1. NiTi (P31m, trigonal), at 8 gigapascals: DFT (PBEsol) (V − V_0)/V_0 -4.309 %